r²SCAN predicts that Sc2CuSi2 (space group C2/m, no. 12) has a unit cell volume (20 atoms) of 330.6 Å³.
r2SCAN+rVV10 predicts that W2O2Te3Se4Cl8 (space group Cc) has a unit cell volume (Z = 4) of 1955 Å³.
r²SCAN gives Cs2NaCuCl6 (space group Fm-3m, no. 225) a volume of the conventional unit cell of 1093 Å³, a number of atoms in the cell of 40 and a volume per atom of 27.33 Å³.
PBEsol gives Bi2RuAlO6 (space group R-3, no. 148) a cell volume V (hexagonal axes, Z = 3) of 344.3 Å³ and a volume per atom of 11.48 Å³.
MACE-MPA-0 (machine-learned potential) gives W3TeO12 (space group Pmmm, no. 47) a conventional cell volume of 228.8 Å³ and a number of atoms in the cell of 16.
r2SCAN+rVV10 gives AgCuI2 (space group I-42d, no. 122) a unit cell volume of 485.8 Å³ and a number of formula units Z of 4.
PBEsol gives La4Y2SbP3 (space group Amm2) a volume of the conventional unit cell of 517.5 Å³ and a number of formula units Z of 2.
HSE06 predicts that SrAg2SiSTe3 (space group Cm, no. 8) has a volume of the conventional unit cell of 478.3 Å³, a number of atoms in the cell of 16 and a volume per atom of 29.89 Å³.
r2SCAN+rVV10 predicts that Sn3GeTe4 (space group P3m1, no. 156) has a unit cell volume of 275.5 Å³, a number of formula units Z of 1 and a volume per atom of 34.44 Å³.
LDA gives B6P2AsSb3 (space group P3m1, no. 156) a cell volume V (Z = 1) of 175.1 Å³.
HISS predicts that Au3Cu7 (space group C2/m, no. 12) has a volume of the conventional unit cell (Z = 2) of 274.2 Å³.
PBE predicts that Ti4Nb3Ga (space group Im-3m, no. 229) has a cell volume V (16 atoms) of 272.3 Å³.
LDA predicts that Mg3S2Se (space group Immm, no. 71) has a unit cell volume (12 atoms) of 213.1 Å³.
MACE-MPA-0 (machine-learned potential) predicts that MgZnO2 (space group Pmn21, no. 31) has a volume of the unit cell of 98.06 Å³ and a number of formula units Z of 2.
HSEsol gives Ge4As7N (space group R3, no. 146) a unit-cell volume (hexagonal axes) of 662.7 Å³ and a number of formula units Z of 3.
optB88-vdW predicts that Zn2GeO4 (space group Cmmm, no. 65) has a unit cell volume (14 atoms) of 152.6 Å³.
r²SCAN gives Zr2BiN (space group P63/mmc, no. 194) a unit-cell volume (8 atoms) of 145.8 Å³.
revPBE+D3 predicts that hcp Co (space group P63/mmc) has a volume of the conventional unit cell (2 atoms) of 20.90 Å³.
r2SCAN+D3(BJ) gives Bi4STe2Se3 (space group Cm, no. 8) a volume of the conventional unit cell (20 atoms) of 608.8 Å³.
PBEsol gives Y4AsBiSb2 (space group Cmmm, no. 65) a cell volume V of 443.8 Å³, a number of atoms in the cell of 16 and a volume per atom of 27.74 Å³.
PBEsol predicts that BaCaSn2O6 (space group Pmm2, no. 25) has a volume of the conventional unit cell of 136.6 Å³, a number of atoms in the cell of 10 and a volume per atom of 13.66 Å³.
r²SCAN predicts that Hf2CoAl3 (space group P63/mmc, no. 194) has a unit cell volume (Z = 2) of 193.3 Å³ and a volume per atom of 16.11 Å³.
PET-OMat-S (machine-learned potential) gives SnCd3O4 (space group P3m1, no. 156) a unit-cell volume of 139.3 Å³ and a number of formula units Z of 1.
r2SCAN+U gives Lu2CuFeO5 (space group P-6m2, no. 187) a volume of the conventional unit cell of 119.1 Å³ and a number of atoms in the cell of 9.